CuAlGeSe4 (I-4) | r2SCAN+rVV10 | volume of the conventional unit cell (Z = 2) 321.2 Å³
PtS₄Sn (P2/m, no. 10) | PET-MAD-S 1.6+D3(BJ) (machine-learned potential) | volume of the conventional unit cell (6 atoms) 124.4 Å³
BaSnSrTe₃ (C2, no. 5) | DFT (r2SCAN) | volume of the conventional unit cell 935.4 Å³ | number of formula units Z 4
BePb2Zn2Te5 (R3m) | HISS | volume of the conventional unit cell (hexagonal axes) 986.8 Å³ | number of formula units Z 3
Li₂MnS₃ (C2/m, no. 12) | DFT (PBE) | volume of the conventional unit cell (24 atoms) 381.6 Å³
CuPt-ordered GaAlAs2 (R3m) | vdW-DF-C09 | volume of the conventional unit cell (hexagonal axes) 279.4 Å³ | number of formula units Z 3
corrosive sublimate (Pnma, no. 62) | revPBE (remark: it relaxed far from the starting structure) | volume of the conventional unit cell 641.6 Å³ | number of formula units Z 4
N₂O₈SnSr (C2/m, no. 12) | DFT (PBEsol) | volume of the conventional unit cell (24 atoms) 280.7 Å³